{"compound": "Sc3Mg3CuGe2", "space_group": "P-62m", "method": "DFT (r2SCAN)", "permittivity at 633 nm (ε1)": 2.7, "permittivity at 633 nm (ε2)": 30}
{"compound": "Mn2Co4GaSi", "space_group": "R-3m", "method": "DFT (r2SCAN)", "permittivity at 633 nm (ε1)": 11, "permittivity at 633 nm (ε2)": 14}
{"compound": "AuZr4GeC2", "space_group": "No. 187", "method": "DFT (r2SCAN)", "permittivity at 633 nm (ε1)": 5.9, "permittivity at 633 nm (ε2)": 13}
{"compound": "Pt6ThY", "space_group": "No. 123", "method": "DFT (r2SCAN)", "permittivity at 633 nm (ε1)": 33, "permittivity at 633 nm (ε2)": 25}
{"compound": "Pt5P2", "space_group": "No. 15", "method": "DFT (r2SCAN)", "permittivity at 633 nm (ε2)": 23}
{"compound": "Ga2Pd9Nb", "space_group": "No. 123", "method": "DFT (r2SCAN)", "permittivity at 633 nm (ε1)": -1.4, "permittivity at 633 nm (ε2)": 41}
{"compound": "Ba3Pt2Au3", "space_group": "Cmcm", "method": "DFT (r2SCAN)", "permittivity at 633 nm (ε1)": 3.5, "permittivity at 633 nm (ε2)": 11}
{"compound": "Y6CSe3S2", "space_group": "No. 12", "method": "DFT (r2SCAN)", "permittivity at 633 nm (ε1)": -1.5, "permittivity at 633 nm (ε2)": 4.0}